DFT results

- Y-Mg compound Y13Mg2 (space group #12): r2SCAN meta-GGA crystallographic density Dx 4.15 g/cm³, energy relative to competing phases 57 meV per atom, cohesive energy 3.79 eV/atom, density of states at the Fermi energy 1.08 per eV per atom
- NdRu2B2 (neodymium ruthenium boride) (space group #70): r2SCAN meta-GGA interband ε2 at 3 eV 14, interband ε2 at 5 eV 9.4
- BaAcBiO4 (barium actinium bismuth oxide) (space group #74): r2SCAN meta-GGA formation energy from the elements -2.5 eV/atom
- Zn2GeSiP4 (space group #82): r2SCAN meta-GGA (remark: signs depend on the cell's orientation) r63 (ionic) 0.23 pm/V, r41 (ionic) 0.20 pm/V, r51 (ionic) -0.04 pm/V, r13 (ionic) -0.08 pm/V
- Bi6RuO12 (bismuth ruthenium oxide) (space group #2): r2SCAN meta-GGA maximum local magnetic moment 1.06 μB, Js 0.00 T, E(lowest non-FM order) − E(FM) -5 meV per magnetic atom
- C11H21NO4 (space group P21): r²SCAN+rVV10 ΔE_hull 119 meV per atom, cohesive energy 4.41 eV/atom, crystallographic density Dx 1.35 g/cm³
- α-AgSbS2 (space group #15): r2SCAN meta-GGA elastic tensor component C11 52.5 GPa, elastic tensor component C12 21.8 GPa, elastic tensor component C13 24.3 GPa, elastic tensor component C22 25.1 GPa, elastic tensor component C23 18.1 GPa, elastic tensor component C33 48.1 GPa
- BaPd(PO4)2 (space group #12): r²SCAN shifted to the HSE06 gap index of refraction at 589 nm along a principal axis tilted 34° from a 2.01, refractive index nb at 589 nm 2.13, refractive index at 29° from [001] at a wavelength of 589 nm 2.15
- CaSe2 (calcium selenide) (space group #140), 300 K: r2SCAN meta-GGA phonon thermal conductivity (κph) 3.2 W/(m·K), isotopically pure lattice thermal conductivity 3.3 W/(m·K), lattice thermal conductivity at a grain size of 100 nm 2.5 W/(m·K), phonon thermal diffusivity 2.0 mm²/s, volumetric heat capacity at constant volume 1.61 MJ/(m³ K), heat-capacity-weighted relative anharmonic linewidth (% of phonon frequency) 2.3
- Be2TeS (space group #122), substitutional vanadium impurity at the Be site: HSE06 hybrid DFT ε(+1/0) − Ev 0.87 eV, Ec − ε(+1/0) 2.13 eV, ε(0/-1) − Ev 2.93 eV, Ec − ε(0/-1) 0.06 eV
- Na2ZrF6 (sodium zirconium fluoride) (space group #162): LDA+U (remark: doubtful) harmonic mean of the directional hole effective masses 8.267 m_e
- Sr3Al2Si2 (strontium aluminum silicide) (space group #71): r2SCAN meta-GGA mean Bader basin volume V_Bader of Sr 21.7 Å³, mean Bader basin volume V_Bader of Al 20.9 Å³, mean Bader basin volume V_Bader of Si 44.4 Å³
- Sr-Sn compound Sr2Sn (space group #62): r²SCAN + SOC (remark: The undoped crystal's own electrons and holes change the coefficient by 10 μV/K or more up to 10¹⁸ per cm³ at 600 K and up to 10¹⁹ at 900 K, and the second set's often at heavier doping and lower temperature too. Those values, of which some even have their sign reversed, hang on the gap, and on giving electrons and holes the same relaxation time. r2SCAN usually makes a gap too narrow. HSE06 gives these bands a gap of 0.57 eV) 300 K conductivity-to-relaxation-time ratio (undoped) 0.00011 ×10¹⁸ per Ω m s, 600 K conductivity-to-relaxation-time ratio (undoped) 0.036 ×10¹⁸ per Ω m s, 900 K conductivity-to-relaxation-time ratio (undoped) 0.34 ×10¹⁸ per Ω m s
- W2MoSiC4 (space group P3m1), (11-20) surface, 4.7 Å film: HISS+SOC (remark: doubtful: this k-mesh is coarse for a metal) surface ionization energy 4.9 eV
- CaAu5Si2 (calcium gold silicide) (space group #71): rev-vdW-DF2 computed energy band gap 0.0 eV
- Ba3LaPa2N6 (space group C2/m): r2SCAN meta-GGA formation energy from the elements -1.4 eV/atom